Calculations on V2W2O11 (R-3m) with r²SCAN+D3(BJ) yield an atomic volume of 14 Å³ per atom. With r²SCAN+rVV10, we obtain for CsTi5Te8 (C2/m) a total magnetic moment per atom of 0.2 μB/atom. Calculations on the (001) facet of monoclinic indium vanadate (C2/m, no. 12) (outermost layer O, subsurface V, from the bulk band edges) with r2SCAN yield a CBM depth below vacuum of 5.1 eV. Calculations on a-Hf–Si–La–O (19.9 at.% Hf, 8.2 at.% Si, 6.2 at.% La and 65.6 at.% O) with r²SCAN+rVV10 (remark: a learned potential made the glass) yield a ρ of 7.173 g/cc, a Young's modulus (Y) of 113.281 GPa, a mean cation coordination number of 5.912, an average bond length of 2.120 Å and an energy of formation of -3.565 eV atom⁻¹. Experiment gives FeCr2O4 (spinel, Fd-3m) a saturation moment per atom of 0.11 μB. With r²SCAN+U, we obtain for iron chromite (FeCr2O4) (I4_1/amd, no. 141) a total magnetic moment per atom of 0.3 μB/atom. Calculations on the random-alloy phase of LaAl0.875Cu0.125O3 (R-3c, no. 167) with r2SCAN yield an atomic volume of 11 Å³ per atom. With r2SCAN, we obtain for Zr4InC2P (P-6m2) a 400–700 nm absorption cross section per volume of a sphere in water in the small-particle limit of 15 μm²/μm³ and a 700–1350 nm absorption cross section per volume of a sphere in water in the small-particle limit of 5.6 μm²/μm³. Calculations on a-B–Si–O (19 at.% B, 17.5 at.% Si and 63.5 at.% O) with r²SCAN+rVV10 (remark: a learned potential made the glass) yield a clamped-ion relative permittivity of 2.19 and an ε_static of 3.66. Calculations on Cl vacancy in DyAl3Cl12 (P3112) (site 6c at 0.01 0.18 0.51) with r²SCAN+rVV10 with HSE06 band edges yield a no. of unpaired electrons for defect charge +1 of 0.00, a no. of unpaired electrons for defect charge 0 of 1 and a no. of unpaired electrons for defect charge -1 of 0.00. Calculations on SrBi2S4 (Pnma, no. 62) with r²SCAN+rVV10 yield an average atomic basin volume of strontium from Bader analysis of 18.9 Å3, an average atomic basin volume of bismuth from Bader analysis of 21.9 Å3 and an average atomic basin volume of sulfur from Bader analysis of 29.3 Å3. Calculations on amorphous Ge0.8Al0.2O1.9 on GaN with r²SCAN with hybrid band edges (remark: a learned potential made the glass; this method failed a lab check: barrier for electrons) yield a conduction-band offset ΔEc (barrier for electrons) of 1.319 eV. Calculations on Ta3VO (Cm) with r2SCAN yield a computed energy band gap of 0.0 eV. Calculations on WPd2 (Immm, no. 71) with r2SCAN yield a N_5d(EF) of W in states/(eV·W atom) of 0.89 and a N_4d(EF) of Pd in states/(eV·Pd atom) of 0.27. Calculations on MoRe2Te4 (P1, no. 1) with r²SCAN+rVV10 yield an atomic volume of 25 Å³ per atom. With r2SCAN, we obtain for YGaSi2 (P4/mmm, no. 123) a mass density of 4.869 g/cc, an average nearest-neighbor distance of 2.951 Å, a cell parameter a of 4.208 Å, a lattice parameter c of 4.137 Å and a mean nearest-neighbour (NN) distance of silicon for a coordination number of 12 of 2.959 Å. With r2SCAN, we obtain for Fe2Pt (Fd-3m, no. 227) a formation energy per atom of -0.2 eV atom⁻¹. Calculations on Ca2Cu3Ga6 (P-62m, no. 189) with r2SCAN yield an unscreened plasma energy of the conduction electrons of 4.12 eV, an unscreened plasma energy (minimum over polarisation directions) of 3.35 eV, an energy of the lowest plasmon mode of 13.48 eV, a plasmonic quality factor −ε1/ε2 at 633 nm of 0.44, an αs (opaque sample) of 34 % and a T_lum (film thickness 10 nm) of 24 %. Calculations on C14H20CoN8O8 (P-1, no. 2) with r²SCAN+rVV10 yield a formation energy per atom of -0.3 eV atom⁻¹. Calculations on ordered Sn0.5Ge1.5C (P3m1, no. 156) (+1.6% biaxial strain in the (0001) plane, other dimensions held) with LDA yield a density of states N(E) averaged over approximately EF ± 0.2 eV of 0.112 states/eV per atom. With PBEsol, we obtain for ordered FeAs0.5P0.5 (P2_1/m, no. 11) a mass density of 7.59 g/cc and a Fermi-level density of states of 0.27 per eV per atom. With r2SCAN, we obtain for delafossite YCuO2 (R-3m, no. 166) (+2% biaxial strain in the (11-20) plane) a lowest Γ-point phonon frequency excluding acoustic modes (imaginary reported as negative) of 125.3 1/cm, a mean electronic dielectric constant ε∞ of 4.581 and a long-wavelength index of refraction (isotropic average) of 2.140. Calculations on Cu 2p3/2 core electrons in kesterite copper zinc germanium sulfide (I-4, no. 82) with HSE06 yield an electron binding energy with the valence band edge Ev taken as zero of 929.50 eV. Calculations on GaAl3O6 (P-1) with r2SCAN yield a direction-averaged coefficient of linear thermal expansion (CLTE) at 300 K of 4.6 10⁻⁶/K, a mean CLTE, 300 K to 1000 K of 6.4 10⁻⁶/K, a fully quasi-harmonic thermal expansion coefficient at 300 K of 4.7 10⁻⁶/K, a thermodynamic Gruneisen parameter (300 K) of 0.95, a thermal pressure coefficient at 300 K of 2.7 MPa/K and a volumetric expansion from zero-point vibrations relative to the static lattice of 0.83 % of volume. Calculations on PtRu2(NH3)10Cl10 (C2/m) with r²SCAN+rVV10 yield a local magnetic moment on Ru of 0.67 μB. Calculations on Fe2NiRh9 (P4/mmm, no. 123) with r2SCAN yield a per-atom electron population of the occupied Fe(3d) states of 6.4, a centroid of the occupied Fe 3d PDOS (EF = 0) of -3.61 eV, a per-atom electron population of the occupied Ni(3d) states of 8.7, a centroid of the occupied Ni 3d PDOS (EF = 0) of -2.22 eV, a per-atom electron population of the occupied Rh(4d) states of 8.2 and a centroid of the occupied Rh 4d PDOS (EF = 0) of -2.90 eV. With r2SCAN, we obtain for Y3AuZn2 (P4/mmm, no. 123) an interband part of Im ε(ω) at a photon energy of 3 eV of 10 and an interband part of Im ε(ω) at a photon energy of 5 eV of 4.8. Calculations on the (001) facet of LiInSi2O6 (C2/c, no. 15) (5.1 Å film) with vdW-DF-C09 yield a computed energy band gap of 1.1 eV. Calculations on a-In–Zn–O (24.2 at.% In, 19.8 at.% Zn and 56 at.% O) with r²SCAN+rVV10 (remark: a learned potential made the glass; this method failed its lab check; its conductivities tend to be low) yield a vibrational thermal conductivity at 600 K in the Allen–Feldman model of 0.878 W/m·K. Calculations on holes in Sr4OF6 (P42/nmc) with r²SCAN+SOC (remark: The holes are so heavy that they may hop rather than move in bands, which the calculation assumes) yield a Seebeck coefficient α for a doping density of 1e+18/cm³ at 600 K of 884 uV/K, a Seebeck coefficient α for a doping density of 1e+19/cm³ at 600 K of 686 uV/K, a Seebeck coefficient α for a doping density of 1e+20/cm³ at 600 K of 487 uV/K and a Seebeck coefficient α for a doping density of 1e+21/cm³ at 600 K of 286 uV/K. Calculations on SrBi(BF4)F6 (P2_1/c, no. 14) with r2SCAN yield a magnitude of CQ(Bi) of 109 MHz, a highest-frequency Bi NQR line of 18.2 MHz, a boron electric field gradient (Vzz) of -0.088 ×10²¹ V/m², a (Vxx − Vyy)/Vzz at the B site of 0.96, a magnitude of CQ(B) of 0.087 MHz and a highest-frequency B NQR line of 0.050 MHz. With r2SCAN, we obtain for Nb2Co2GaBi (I-42d, no. 122) an average on-site IFC (Nb) of 211 N/m, an average on-site IFC (Co) of 197 N/m, an average on-site IFC (Ga) of 143 N/m and an average on-site IFC (Bi) of 231 N/m. With r2SCAN, we obtain for interstitial Cl in amorphous HfAl2O5 (mean over sites, Fermi level at the valence band's top, against Cl2 molecules) (remark: the same calculation in HSE06 failed its lab check; a learned potential made the glass) a ΔHf of the defect, charge state +1 of 0.61 eV, a ΔHf of the defect, charge state 0 of 1.37 eV and a ΔHf of the defect, charge state -1 of 2.01 eV.